- Zr₃Ru₂Au (#123): r2SCAN meta-GGA (remark: metallic, and in good metals electrons carry most of the heat) bulk over shear modulus 3.00, longitudinal sound speed 4.91 km/s, transverse sound speed 2.36 km/s, mean sound speed 2.65 km/s, Debye temperature 300 K, minimum lattice thermal conductivity 0.77 W/(m K)
- Sr₂La₄Sn₃O₂ (#139): r2SCAN meta-GGA (remark: metallic, and in good metals electrons carry most of the heat) bulk over shear modulus 1.84, longitudinal sound speed 4.04 km/s, transverse sound speed 2.27 km/s, mean sound speed 2.52 km/s, Debye temperature 241 K, minimum lattice thermal conductivity 0.49 W/(m K)
- HfRhIrSn (#119): r2SCAN meta-GGA (remark: metallic, and in good metals electrons carry most of the heat) bulk over shear modulus 2.55, longitudinal sound speed 4.68 km/s, transverse sound speed 2.38 km/s, mean sound speed 2.66 km/s, Debye temperature 310 K, minimum lattice thermal conductivity 0.80 W/(m K)
- MoCrSi₄ (#12): r2SCAN meta-GGA (remark: metallic, and in good metals electrons carry most of the heat) bulk over shear modulus 1.12, longitudinal sound speed 9.03 km/s, transverse sound speed 5.76 km/s, mean sound speed 6.33 km/s, Debye temperature 812 K, minimum lattice thermal conductivity 2.1 W/(m K)
- B-type AlP3O9 (P21/c): r2SCAN meta-GGA bulk over shear modulus 1.30, longitudinal sound speed 7.28 km/s, transverse sound speed 4.49 km/s, mean sound speed 4.95 km/s, Debye temperature 610 K, minimum lattice thermal conductivity 1.5 W/(m K)
- LaScAgGa (#216): r2SCAN meta-GGA (remark: metallic, and in good metals electrons carry most of the heat) bulk over shear modulus 3.16, longitudinal sound speed 3.90 km/s, transverse sound speed 1.84 km/s, mean sound speed 2.07 km/s, Debye temperature 215 K, minimum lattice thermal conductivity 0.51 W/(m K)
- ordered Ba₀.₅Ca₀.₅Te (#194): r2SCAN+rVV10 bulk over shear modulus 1.75, longitudinal sound speed 3.62 km/s, transverse sound speed 2.06 km/s, mean sound speed 2.29 km/s, Debye temperature 205 K, minimum lattice thermal conductivity 0.39 W/(m K)
- CaY2ScAs4 (P2/m): r2SCAN meta-GGA (remark: metallic, and in good metals electrons carry most of the heat) bulk over shear modulus 1.87, longitudinal sound speed 5.09 km/s, transverse sound speed 2.84 km/s, mean sound speed 3.17 km/s, Debye temperature 327 K, minimum lattice thermal conductivity 0.72 W/(m K)
- YSc₄Hf (#38): r2SCAN meta-GGA (remark: metallic, and in good metals electrons carry most of the heat) bulk over shear modulus 1.74, longitudinal sound speed 4.61 km/s, transverse sound speed 2.63 km/s, mean sound speed 2.93 km/s, Debye temperature 296 K, minimum lattice thermal conductivity 0.63 W/(m K)
- Hf2ZrIr9 (P4/mmm): r2SCAN meta-GGA (remark: metallic, and in good metals electrons carry most of the heat) bulk over shear modulus 1.78, longitudinal sound speed 5.15 km/s, transverse sound speed 2.92 km/s, mean sound speed 3.24 km/s, Debye temperature 388 K, minimum lattice thermal conductivity 0.99 W/(m K)
- C16H12MnN2O4 (P-1): r2SCAN+rVV10 bulk over shear modulus 2.52, longitudinal sound speed 4.95 km/s, transverse sound speed 2.52 km/s, mean sound speed 2.82 km/s, Debye temperature 399 K, minimum lattice thermal conductivity 1.3 W/(m K)
- LaSc₅Ag₄ (#123): r2SCAN meta-GGA (remark: metallic, and in good metals electrons carry most of the heat) bulk over shear modulus 2.07, longitudinal sound speed 4.25 km/s, transverse sound speed 2.30 km/s, mean sound speed 2.57 km/s, Debye temperature 273 K, minimum lattice thermal conductivity 0.63 W/(m K)